compound	space group	functional	volume [Å³/atom]
rubidium lanthanum cerium telluride Rb₂LaCeTe₄	P2/m, no. 10	r2SCAN+rVV10	40.1
Ba2SbO4	I4/mmm	GGA-PBEsol	16.9